First-principles data

Within DFT (r2SCAN), BeZnSn2As4 (space group I-42m, tetragonal) (remark: signs depend on the cell's orientation) is found to have a piezoelectric constant e14 of -0.07 C m⁻² and a piezoelectric constant e36 of -0.03 C m⁻².